DFT results

Formula	Symmetry	Theory	Spin splitting of the valence band [meV]	Valence-band spin-splitting coefficient α [eV Å]	Spin splitting ΔCB [meV]	Spin-splitting coefficient α for conduction electrons [eV Å]
AcNF	C2/m	r2SCAN with spin–orbit coupling	0.00	0.00	0.00	0.00
Sr3GaP3	Cmce	r2SCAN with spin–orbit coupling	0.00	0.00	0.00	0.00